Computed values

[r2SCAN+rVV10] TaOBrCl2 (space group C2/m): volume = 24 Å3/atom